When Tl3TiSb3S8 [R-3m] is calculated with HSE06, the theoretical band-gap energy is 0.68 eV.
When CmZnSbO [P4/nmm] is calculated with r2SCAN, the Cm–O nearest-neighbor distance is 2.35 angstrom and the Zn–Sb nearest-neighbor distance is 2.70 angstrom.
When L12 Pd3Sn [Pm-3m] is calculated with r2SCAN+D4, the ΔE_f is -0.52 eV/atom.
We ran r2SCAN on VRu3Si [Cmcm] and found that its ε_1 at 633 nm is 13 and its absorptive part ε_2 of the complex permittivity for 633 nm light is 38.
When Se vacancy in BaSe2 [C2/c] (in the growth that favours it most) is calculated with r2SCAN+rVV10 with HSE06 band edges, the formation energy in the 0 charge state with the Fermi level at the valence band maximum is 0.81 eV, the formation energy in the -1 charge state with the Fermi level at the valence band maximum is 2.15 eV and the formation energy in the -2 charge state with the Fermi level at the valence band maximum is 3.18 eV.
When the (001) surface of Na2CrO4·4H2O [P21/c] (ending in H over half a plane of Na and O) is calculated with r2SCAN, the vertical relaxation of surface hydrogen (negative towards the centre of the slab) is -0.06 angstrom.
When mobile holes (h⁺) in SrBiO2Cl [Cmcm] is calculated with HSE06+SOC, the Seebeck coefficient (1e+18 cm⁻³ doping, 300 K) is 686 μV K⁻¹, the Seebeck coefficient (1e+19 cm⁻³ doping, 300 K) is 488 μV K⁻¹, the Seebeck coefficient (1e+20 cm⁻³ doping, 300 K) is 289 μV K⁻¹ and the Seebeck coefficient (1e+21 cm⁻³ doping, 300 K) is 92 μV K⁻¹.
We ran r2SCAN+rVV10 and r2SCAN on Ba3ThSe7 [Imm2] and found that its maximum TSM electromechanical coupling k² is 5.5 %, its maximum e_31,f is 0.44 C/m² and its maximum harvesting FOM (e_31,f)²/(ε_0ε_r) is 1.8 GPa.
We ran r2SCAN on Sc4Co3Au [P4/mmm] and found that its ε_1 at 633 nm is 4.8 and its absorptive part ε_2 of the complex permittivity for 633 nm light is 13.
We ran r2SCAN on Na5Li3Ti5O14 [P1] and found that its distance to the convex hull is 17 meV per atom, its crystal binding energy relative to isolated atoms is 5.52 eV/atom and its ρ is 3.48 g/cm3.
When Y2S3 [P21/m] is calculated with MACE-MPA-0 (machine-learned potential), the modulus of rigidity (Hill average) is 25.99 GPa, the Young's modulus E in the Hill approximation is 67.61 GPa, the ν (Hill average) is 0.301, the polycrystalline longitudinal sound velocity is 5.010 km/s, the transverse elastic wave velocity in the polycrystal is 2.674 km/s and the Debye temperature from elastic constants is 304.0 K.
When Cr2NiB2 [Immm] is calculated with MACE-MPA-0 (machine-learned potential), the B_0 is 275 GPa.
When Ce on Mg's site in MgHfN2 [I41/amd] is calculated with HSE06, the (+2/+1) defect level above the top of the valence band is 1.78 eV, the (+2/+1) defect level below the bottom of the conduction band is 0.00 eV, the (+1/0) defect level above the top of the valence band is 1.78 eV and the (+1/0) defect level below the bottom of the conduction band is 0.00 eV.
When Rb4La3CeS8 [R-3m] is calculated with r2SCAN+rVV10, the zz component of the La electric-field-gradient tensor in its principal axis system is 6.38 ×10²¹ V/m², the electric field gradient asymmetry η at the lanthanum nucleus is 0.07, the La quadrupolar coupling magnitude is 31.8 MHz and the highest pure quadrupole resonance frequency of lanthanum is 6.81 MHz.
When P2Te3O11 [P21/c] is calculated with r2SCAN, the P–O nearest-neighbor distance is 1.52 angstrom and the Te–O nearest-neighbor distance is 1.84 angstrom.
When Ti6Ni7Al16 [Fm-3m] is calculated with r2SCAN, the vibrational free energy F_vib at T = 50 K is 48 meV per atom, the vibrational free energy F_vib at T = 100 K is 47 meV per atom, the vibrational free energy F_vib at T = 200 K is 36 meV per atom, the vibrational free energy F_vib at T = 298 K is 17 meV per atom, the vibrational free energy F_vib at T = 600 K is -83 meV per atom and the vibrational free energy F_vib at T = 1000 K is -274 meV per atom.